MoOsB2C in P63mc | PBE | total magnetic moment per atom: 0.00 μB/atom
Ca3Pd15Sb2 in P4/mmm | r2SCAN | total magnetic moment per atom: 0.00 μB/atom
HgBeO2 in P42/mmc | r²SCAN+rVV10 | total magnetic moment per atom: 0.00 μB/atom
BaPd2Sb2 in P4/nmm | r2SCAN | total magnetic moment per atom: 0.00 μB/atom
KTcO(PO4) in Cm | r2SCAN | total magnetic moment per atom: 0.00 μB/atom
CeNb3O9 in Cmmm | r2SCAN (remark: the magnetic order is undecided) | total magnetic moment per atom: 0.00 μB/atom
CrTh(PO4)2 in P-1 | r²SCAN+U | total magnetic moment per atom: 0.00 μB/atom
AcPd in Cmcm | r2SCAN | total magnetic moment per atom: 0.00 μB/atom